Simulation summary

formula & space group & system & theory & ΔH_mix [meV atom⁻¹] & enthalpic interaction parameter [eV per shared site] & theoretical density [g cm⁻³] & relative volume deviation from Vegard's law [%] \\
\hline
AgIn0.25Ga0.75Te2 & I-42d & statistically disordered mixed crystal & r²SCAN+rVV10 & 2.5 & 0.053 & 5.96 & 0.0 \\